| Formula | Symmetry | Functional | Magnetic moment [μB/formula unit] |
|---|---|---|---|
| Rb3Mg3CH3Br8 | Ama2 | r2SCAN+rVV10 | 0.00 |